DFT results

CdZn4Se2Te3 (Cm), (010) surface, 4.2 Å film
functional: r²SCAN
surface formation energy: 0.27 J/m^2

ZrIrCoAl (F-43m), +2.4% biaxial strain in the (001) plane, other dimensions held
functional: MACE-MPA-0 (machine-learned potential)
remark: without LO-TO splitting
ω_max(Γ): 270 cm⁻¹

TaTe2 on c-BN(110)
functional: r²SCAN
interfacial energy per unit area (γ_int): 3.34 J/m^2

InAsSe3 (C2/m), native As interstitial, Δμ at the growth limit of lowest defect ΔHf
functional: r2SCAN+rVV10 with HSE06 band edges
remark: further charges may be stable
defect formation energy of the +2 charge state for EF at the valence band edge: 0.56 eV
defect formation energy of the +1 charge state for EF at the valence band edge: -0.31 eV
defect formation energy of the 0 charge state for EF at the valence band edge: 0.52 eV

RbSF5 (Pnma)
functional: r²SCAN
average phonon frequency of the Rb atoms: 71 cm⁻¹
average phonon frequency of the S atoms: 456 cm⁻¹
average phonon frequency of the F atoms: 289 cm⁻¹

C14 TiZn2 (P6_3/mmc)
functional: r²SCAN
hyperbolic window width: 0.00 eV
absorptive part ε2 of the interband dielectric function averaged from 800 to 2500 nm: 37

BeZn3TeS3 (R3m)
functional: r²SCAN
theoretical minimum direct band gap: 1.978 eV

NiSc7Br12 (R-3)
functional: HSE06
theoretical electronic band gap: 0.94 eV

SrAuSbTe3 (P2_1/m)
functional: MACE-MPA-0 (machine-learned potential)
polycrystalline shear modulus in the Voigt-Reuss-Hill approximation: 12.06 GPa
aggregate Young's modulus Y (VRH): 31.10 GPa
isotropic Poisson ratio (VRH): 0.289
polycrystalline longitudinal elastic wave velocity vl: 2.469 km/s
transverse wave speed cT in a polycrystalline solid: 1.345 km/s
Debye temperature derived from elastic moduli: 139.6 K

La8Co3Ag2 (P2/m)
functional: r²SCAN
ΔHf: -0.03 eV atom⁻¹

HfTi2Ru (P4/mmm)
functional: r²SCAN
reflectivity at 450 nm: 56 %
reflectivity at 550 nm: 53 %
reflectivity at 633 nm: 56 %
reflectivity at 650 nm: 57 %

NaCa2EuF8 (I4/mmm)
functional: r²SCAN
Eu 5d electron count per atom (filled states): 0.9
DOS-weighted average of E − E_VBM over occupied Eu 5d states: -3.45 eV
Eu 4f electron count per atom (filled states): 6.1
DOS-weighted average of E − E_VBM over occupied Eu 4f states: -0.53 eV
F 2p electron count per atom (filled states): 5.7
DOS-weighted average of E − E_VBM over occupied F 2p states: -2.60 eV

C3H5NO3 (P2_1/c)
functional: HSE06
theoretical electronic band gap: 6.31 eV

α-Ta2C (P-3m1), electrons
functional: HSE06 + SOC
maximum S²σ/τ at 300 K: 16 ×10¹⁰ W/(m K² s)
maximum S²σ/τ at 600 K: 58 ×10¹⁰ W/(m K² s)
maximum S²σ/τ at 900 K: 110 ×10¹⁰ W/(m K² s)

Y2HfRh5B2 (P4/mbm)
functional: r²SCAN
volume-specific absorption cross-section σ_abs/V of a small sphere in H₂O (400–700 nm): 15 μm²/μm³
volume-specific absorption cross-section σ_abs/V of a small sphere in H₂O (700–1350 nm): 6.1 μm²/μm³

Al2BAs3 (I-4m2), biaxially strained by -0.75% in the (001) plane
functional: HSE06
theoretical minimum direct band gap: 1.679 eV

Ge channel with an amorphous Si0.6Al0.4O1.8 dielectric
functional: r²SCAN
remark: a learned potential made the glass; this method failed its lab check
insulator density: 2.327 g/cm3
relative permittivity of the insulating film at optical frequencies: 2.228

LaHBr2 (P6_3/mmc)
functional: r2SCAN+rVV10 and r2SCAN
Frohlich coupling strength for holes: 4.03
polaron binding energy Ep (holes): 169 meV
m* (hole polaron): 9.5 m₀
mean LO phonon frequency ωLO: 39 meV

AuAlTe2 (Pccm)
functional: HSE06 + SOC
900 K thermoelectric power (TEP) without doping: -151 uV/K

ilmenite (FeTiO3)
functional: rVV10
ΔHf: -2.39 eV atom⁻¹
expt.: formation enthalpy -288.5 kcal/mol, or -2.502 eV/atom (ilmenite)

Zr6FeCu (I4/mmm)
functional: r²SCAN
EFG Vzz (Fe): -1.33 ×10²¹ V/m²
asymmetry parameter of the electric field gradient at Fe: 0.13
EFG Vzz (Cu): -1.79 ×10²¹ V/m²
asymmetry parameter of the electric field gradient at Cu: 0.02
Cu quadrupolar coupling magnitude: 9.54 MHz
highest Cu NQR frequency: 4.77 MHz

In2Te3 (I4_1md), electrons in the conduction band
functional: HSE06 + SOC
maximum S²σ/τ at 300 K: 11 ×10¹⁰ W/(m K² s)
maximum S²σ/τ at 600 K: 27 ×10¹⁰ W/(m K² s)
maximum S²σ/τ at 900 K: 36 ×10¹⁰ W/(m K² s)

RuSbAs (Pmn2_1)
functional: r2SCAN shifted to the HSE06 gap
refractive index at 589 nm for light polarized along a: 4.41
refractive index along the b axis at 589 nm: 4.84
refractive index n in the crystallographic c direction at λ = 589 nm: 5.04

CdHgTe2 (P-4m2)
functional: r²SCAN
cell volume per atom: 35.4 A^3/atom

ScTaC2 (R-3m)
functional: r²SCAN
ε2 at 3 eV excluding the intraband (Drude) term: 10
ε2 at 5 eV excluding the intraband (Drude) term: 9.7

La4CrOS6 (Cm)
functional: r²SCAN
theoretical minimum vertical gap between the valence and conduction bands: 0.62 eV

RbY3F10 (Fm-3m), T/K = 300
functional: r²SCAN
upper cut-off frequency enclosing 50% of the integrated spectral thermal conductivity κ(ω): 55 cm⁻¹
upper cut-off frequency enclosing 90% of the integrated spectral thermal conductivity κ(ω): 175 cm⁻¹

Sr2PtO4 (Pbam)
functional: r²SCAN
Bader volume averaged over Sr sites: 16.5 Å³
Bader volume averaged over Pt sites: 14.1 Å³
Bader volume averaged over O sites: 13.2 Å³

Zr3C2Bi (P6_3/mmc)
functional: r²SCAN
reflectivity at 450 nm: 41 %
reflectivity at 550 nm: 49 %
reflectivity at 633 nm: 59 %
reflectivity at 650 nm: 60 %

Sr3BiAs (P21/c)
functional: r2SCAN+rVV10
EFG Vzz (Bi): -7.78 ×10²¹ V/m²
asymmetry parameter of the electric field gradient at Bi: 0.68
Bi quadrupolar coupling magnitude: 79.4 MHz
highest Bi NQR frequency: 12.7 MHz
EFG Vzz (As): 5.17 ×10²¹ V/m²
asymmetry parameter of the electric field gradient at As: 0.81

BaGa2O4 (Cmc2_1)
functional: r²SCAN
Bader volume averaged over Ba sites: 24.6 Å³
Bader volume averaged over Ga sites: 8.9 Å³
Bader volume averaged over O sites: 16.1 Å³

Ag2GeTe2S (Cmc21), (100) surface, ending in Te over Ag, from the bulk band edges
functional: r2SCAN+rVV10
surface ionization potential (IP): 4.99 eV